We ran r2SCAN meta-GGA on CuAl2-type Ta2Ni and found that its magnetic moment per formula unit is 0.00 μB.

When hexagonal TaCuSi (space group P-62m, #189) is calculated with r2SCAN meta-GGA, the magnetic moment per formula unit is 0.00 μB.

When cubic CoNi3Be4 (space group Im-3m, #229) is calculated with r2SCAN meta-GGA, the magnetic moment per formula unit is 0.00 μB.

When Ba3GeO5 (space group P4/ncc) is calculated with HSE06 hybrid DFT, the magnetic moment per formula unit is 0.00 μB.